Q: What does r2SCAN+rVV10 give for CuOsCl$_{6}$ (C2/m)?
A: The calculated lowest direct bandgap is 0.19 eV and the bandgap calculated with spin–orbit coupling (SOC) is 0.22 eV.

Task: estimate the r2SCAN+rVV10 result for Na3MnNp2Se6 (C2/m).
Answer: magnetization M 1.00 Bohr magnetons per atom

Task: estimate the PET-OMat-S (machine-learned potential) result for CoIr$_{3}$Sb$_{4}$Te$_{4}$ (R3) (+2.4% biaxial strain in the (0001) plane).
Answer: softest optical mode frequency at q = 0 (negative if unstable) 82.60 cm-1

Task: estimate the r2SCAN+U result for SrCo$_{2}$(AsO$_{4}$)$_{2}$ (P$\bar{1}$).
Answer: m$_{e}$* at 7° from the (100) plane normal 0.46 m_e, electron effective mass at 7° from the b axis 0.47 m_e and effective mass m$_{n}$* for electrons 18° away from the c axis 0.58 m_e

Q: What does DFT-r2SCAN give for Ba$_{2}$CaAu (Pmmn) (-1.6% biaxial strain in the (100) plane)?
A: The longest center-to-vertex distance in the Ca coordination polyhedron is 2.953 Å and the lattice strain Δd/d$_{0}$ of the (100) planes is 1.425 %.

Task: estimate the DFT-r2SCAN result for Na$_{2}$MnCr$_{2}$Se$_{6}$ (C2/m).
Answer: electron DOS effective mass 1.6 m_e, effective DOS N$_{c}$ (T = 300 K) 4.9e+19 per cm³, E(next same-spin CB) − E(lowest CB) 0.27 eV, ΔE from CBM to opposite-spin CBM 0.90 eV, valence-band hole effective mass 1.7 m_e and valence band DOS mass 2.2 m_e

Task: estimate the r2SCAN with HSE06 band edges result for Al on Hf's site in Ba2HfO4 (I4/mmm) (remark: further charges may be stable).
Answer: zero-phonon transition energy for electron capture by the q = 0 defect 3.77 eV, relaxation energy E$_{rel}$ (electron capture, initial charge 0) 0.96 eV, average phonon energy for electron capture in charge state 0 49 meV, lower bound on the Huang–Rhys factor S for electron capture in charge state 0 19.8, classical NMP barrier (e⁻ capture, initial charge state 0) 2.04 eV and E$_{em}$ (radiative e⁻ capture, initial charge 0) 2.80 eV

Q: What does DFT-r2SCAN give for Au$_{2}$AgIn$_{2}$Sn (P$\bar{4}$m2)?
A: The calculated band gap is 0.00 eV.